Computed values

With r2SCAN meta-GGA, we obtain for the (10-12) surface of hexagonal Hf2BSb (P63/mmc, no. 194) a surface formation energy of 1.73 J m-2.
With r²SCAN+rVV10 with HSE06 band edges, we obtain for the MgRh2O4 (100) (Fd-3m)/SrHfO3 (010) (Pnma) heterointerface an E_v(MgRh2O4) - E_v(SrHfO3) of -0.03 eV and an E_c(MgRh2O4) - E_c(SrHfO3) of -2.66 eV.
With r²SCAN+rVV10, we obtain for trigonal CuTa2S4 (P3m1, no. 156) a Cu 3d PDOS per atom integrated over occupied states of 9.7, an occupied Cu 3d band center relative to the Fermi level of -2.85 eV, a Ta 5d PDOS per atom integrated over occupied states of 3.9, a S 3p PDOS per atom integrated over occupied states of 4.5 and an occupied S 3p band center relative to the Fermi level of -4.11 eV.
Calculations on tetragonal SrRh2Si2 (I4/mmm, no. 139) with r2SCAN meta-GGA yield a strontium 4d density of states at the Fermi energy per eV per strontium atom of 0.24, a rhodium 4d density of states at the Fermi energy per eV per rhodium atom of 0.23 and a silicon 3p density of states at the Fermi energy per eV per silicon atom of 0.21.